Calculated properties

Formula	Space group	Functional	Result
LaMgPd2Al	P4/nmm	DFT (r2SCAN)	plasma frequency 4.35 eV; rms Fermi velocity 5.10 ×10⁵ m/s; resistivity times mean free path 14.1 ×10⁻¹⁶ Ω m²; lowest plasma frequency 4.03 eV; highest plasma frequency 4.50 eV; resistivity times mean free path along best axis 12.4 ×10⁻¹⁶ Ω m²
RhIr3Ga4	P4/mmm	DFT (r2SCAN)	plasma frequency 4.99 eV; rms Fermi velocity 6.35 ×10⁵ m/s; resistivity times mean free path 16.1 ×10⁻¹⁶ Ω m²; lowest plasma frequency 4.88 eV; highest plasma frequency 5.04 eV; resistivity times mean free path along best axis 15.3 ×10⁻¹⁶ Ω m²
Sr2MgAg3	Fmmm	DFT (r2SCAN)	plasma frequency 4.85 eV; rms Fermi velocity 6.94 ×10⁵ m/s; resistivity times mean free path 15.5 ×10⁻¹⁶ Ω m²; lowest plasma frequency 4.20 eV; highest plasma frequency 5.23 eV; resistivity times mean free path along best axis 13.7 ×10⁻¹⁶ Ω m²
TbRu2CP	Cmcm	DFT (r2SCAN)	plasma frequency 3.21 eV; rms Fermi velocity 4.38 ×10⁵ m/s; resistivity times mean free path 21.9 ×10⁻¹⁶ Ω m²; lowest plasma frequency 2.58 eV; highest plasma frequency 4.00 eV; resistivity times mean free path along best axis 14.4 ×10⁻¹⁶ Ω m²
NbAuGaAl	Pmmm	DFT (r2SCAN)	plasma frequency 4.67 eV; rms Fermi velocity 7.82 ×10⁵ m/s; resistivity times mean free path 20.1 ×10⁻¹⁶ Ω m²; lowest plasma frequency 4.49 eV; highest plasma frequency 4.77 eV; resistivity times mean free path along best axis 19.2 ×10⁻¹⁶ Ω m²
Ni6Ga5	C2/m	DFT (r2SCAN)	plasma frequency 2.98 eV; rms Fermi velocity 3.07 ×10⁵ m/s; resistivity times mean free path 18.7 ×10⁻¹⁶ Ω m²; lowest plasma frequency 2.86 eV; highest plasma frequency 3.18 eV; resistivity times mean free path along best axis 17.7 ×10⁻¹⁶ Ω m²
MgIr2Al	Fm-3m	DFT (r2SCAN)	plasma frequency 7.46 eV; rms Fermi velocity 11.4 ×10⁵ m/s; resistivity times mean free path 10.2 ×10⁻¹⁶ Ω m²
Ru2MnAl	Fm-3m	DFT (r2SCAN)	plasma frequency 2.55 eV; rms Fermi velocity 2.82 ×10⁵ m/s; resistivity times mean free path 22.8 ×10⁻¹⁶ Ω m²
Ca5Rh2	C2/m	DFT (r2SCAN)	plasma frequency 3.35 eV; rms Fermi velocity 4.50 ×10⁵ m/s; resistivity times mean free path 21.1 ×10⁻¹⁶ Ω m²; lowest plasma frequency 2.66 eV; highest plasma frequency 4.04 eV; resistivity times mean free path along best axis 15.5 ×10⁻¹⁶ Ω m²
Ba3Zn5	C2/m	DFT (r2SCAN)	plasma frequency 1.96 eV; rms Fermi velocity 2.80 ×10⁵ m/s; resistivity times mean free path 38.6 ×10⁻¹⁶ Ω m²; lowest plasma frequency 1.47 eV; highest plasma frequency 2.58 eV; resistivity times mean free path along best axis 24.8 ×10⁻¹⁶ Ω m²
Ce3In5	Cmcm	DFT (r2SCAN)	plasma frequency 2.37 eV; rms Fermi velocity 2.80 ×10⁵ m/s; lowest plasma frequency 2.18 eV; highest plasma frequency 2.55 eV
YAgZn10	Pmmm	DFT (r2SCAN)	plasma frequency 5.27 eV; rms Fermi velocity 7.78 ×10⁵ m/s; resistivity times mean free path 15.0 ×10⁻¹⁶ Ω m²; lowest plasma frequency 4.46 eV; highest plasma frequency 6.46 eV; resistivity times mean free path along best axis 11.2 ×10⁻¹⁶ Ω m²